| compound | space group | functional | remark | result |
|---|---|---|---|---|
| CsGdZnSe₃ | Cmcm | r2SCAN+rVV10 | - | conventional cell volume 721.4 Å³; number of formula units Z 4 |
| TiAu₄ | I4/m | DFT (PBEsol) | - | conventional cell volume (Z = 2) 165.2 Å³ |
| anti-Ruddlesden-Popper Sr₄Sb₂O | I4/mmm | r2SCAN+rVV10 | - | conventional cell volume (Z = 2) 422.8 Å³ |
| Sr₂HfSnO₆ | P2₁/c | DFT (r2SCAN) | - | conventional cell volume 269.2 Å³; number of formula units Z 2 |
| ordered Ge₀.₅Sn₀.₅O₂ | P4̄2₁m | MACE-MPA-0 (machine-learned potential) | - | conventional cell volume (12 atoms) 133.3 Å³; volume per atom 11.11 Å³ |
| Mn₂O(AsO₄) | C2/c | DFT (r2SCAN) | - | conventional cell volume (Z = 4) 393.3 Å³ |
| Fe₁₅Pd | Pm3̄m | DFT (r2SCAN) | - | conventional cell volume 191.4 Å³; number of formula units Z 1 |
| Rh₂Si₃Te₃ | R3̄ | HSEsol | - | conventional cell volume (hexagonal axes) 1985 Å³; number of formula units Z 12; volume per atom 20.68 Å³ |
| ScZr2As2 | P4/mbm | DFT (r2SCAN) | - | conventional cell volume (Z = 2) 194.6 Å³; volume per atom 19.46 Å³ |
| YHf₂N₃ | I4/mmm | DFT (PBEsol) | - | conventional cell volume (12 atoms) 145.8 Å³ |
| ScHf(CN₂)₂N | P1 | r2SCAN+rVV10 | - | conventional cell volume 352.4 Å³; number of formula units Z 3; volume per atom 13.05 Å³ |
| Ag2CuTi | P3m1 | EAM (force field) | - | conventional cell volume 65.37 Å³; number of formula units Z 1; volume per atom 16.34 Å³ |
| AuCuSn2 | P-3m1 | DFT (PBE) | - | conventional cell volume 85.83 Å³; number of atoms in the cell 4; volume per atom 21.46 Å³ |
| InAu₃O₂ | Pmma | DFT (PBEsol) | - | conventional cell volume 223.6 Å³; number of atoms in the cell 12 |
| CsTl3F6 | P21/c | DFT (r2SCAN) | - | conventional cell volume (Z = 2) 432.0 Å³ |
| K₂NbRuO₆ | Fm3̄m | DFT (r2SCAN) | - | conventional cell volume 486.4 Å³; number of atoms in the cell 40 |
| ordered Ba₀.₅Sr₀.₅In | R3m | r2SCAN+SOC | - | conventional cell volume (hexagonal axes) 471.0 Å³; number of atoms in the cell 12; volume per atom 39.25 Å³ |
| Sr₅Sn₃ | I4/mcm | DFT (r2SCAN) | - | conventional cell volume 1218 Å³; number of formula units Z 4 |
| V₃PdN | Pm3̄m | DFT (PBEsol) | - | conventional cell volume 58.87 Å³; number of atoms in the cell 5 |
| Rb₅PCl₂ | P4/mmm | DFT (PBEsol) | - | conventional cell volume (8 atoms) 441.5 Å³ |
| Rh₂Pd₇ | Fmmm | DFT (r2SCAN) | doubtful | conventional cell volume 533.9 Å³; number of formula units Z 4 |
| SnGe₄O₉ | C2 | DFT (r2SCAN) | - | conventional cell volume (Z = 2) 358.4 Å³ |
| Zn₂CdF₂Br₄ | I4/mmm | DFT (LDA) | - | conventional cell volume 421.9 Å³; number of atoms in the cell 18 |
| LaCuO₃ | Pm3̄m | DFT (r2SCAN) | - | conventional cell volume 56.65 Å³; number of formula units Z 1; volume per atom 11.33 Å³ |